First-principles data

Co2 Ge1 Pt1 Si2 (No. 38) was studied in r2SCAN, where its unit cell volume equals 165.5 Å³ and its number of formula units Z equals 2.
Within r2SCAN, Pd2Pt2In (C2/c) is found to have a unit-cell volume of 318.6 Å³ and a number of atoms in the cell of 20.
rutile MgF2 (P42/mnm) was studied in PBEsol, where its volume of the unit cell (Z = 2) equals 65.36 Å³.
Within HSE06, Cd1 S1 Se3 Sn3 (No. 160) (remark: doubtful: the cells may differ in a second way, such as a distortion that only some of them made, so their differences needn't come from the stated change) is found to have a cell volume V (hexagonal axes) of 612.3 Å³ and a number of atoms in the cell of 24.
Within PET-OMAD-S (machine-learned potential), Ru3GaGe2 (P63/mmc) is found to have a unit-cell volume (Z = 2) of 196.2 Å³.
Na1 P1 Sn1 (No. 160) was studied in r2SCAN, where its unit cell volume (hexagonal axes, 9 atoms) equals 236.2 Å³ and its volume per atom equals 26.25 Å³.
Within r2SCAN, Co2 Ga1 Mn1 Ti2 (No. 166) is found to have a unit cell volume (hexagonal axes, Z = 9) of 727.4 Å³.
Within TM, Cu2 Sb2 Th1 (No. 164) is found to have a unit cell volume of 112.8 Å³ and a number of atoms in the cell of 5.
Al1 Mn1 Pt1 Ta1 (No. 216) was studied in LDA, where its unit cell volume (16 atoms) equals 223.8 Å³.
Within r²SCAN+rVV10, Ti2AlC MAX phase (P63/mmc) is found to have a unit-cell volume (8 atoms) of 110.2 Å³.
Within r2SCAN, C1 Hf2 Mg2 (No. 164) is found to have a unit cell volume of 95.65 Å³ and a number of atoms in the cell of 5.
Within r²SCAN+SOC, SnTeSe (Pmn21) is found to have a unit cell volume of 191.5 Å³ and a number of formula units Z of 2.
Within r2SCAN, Rb6PtSn (Amm2) is found to have a cell volume V of 1074 Å³ and a number of formula units Z of 2.
Within PBE, NaBF4 (C2221) is found to have a unit cell volume of 522.7 Å³, a number of atoms in the cell of 24 and a volume per atom of 21.78 Å³.
Within PBE, Ba3 O5 Si1 (No. 140) is found to have a cell volume V (Z = 4) of 619.9 Å³.
Within PBEsol+D3, Br1 Cl2 Cs3 (No. 164) is found to have a unit-cell volume (6 atoms) of 254.8 Å³.